{"formula": "Pt6FeTi", "sg": "P4/mmm", "xc": "r2SCAN", "normalized volume derivative of the magnetic moment, (V/M)(dM/dV)": 0.25, "bulk modulus −V(∂P/∂V) [GPa]": 254}
{"formula": "Mn6HfGe6", "sg": "P6/mmm", "xc": "r2SCAN", "normalized volume derivative of the magnetic moment, (V/M)(dM/dV)": 1.09, "bulk modulus −V(∂P/∂V) [GPa]": 146}